Task: estimate the r2SCAN+rVV10 result for HfNbSe4 (P2/m).
Answer: mean atomic volume 24.1 Å^3/atom

Q: What does r2SCAN give for FrSeO2F (P2_1/m)?
A: The mean atomic volume is 24.2 Å^3/atom.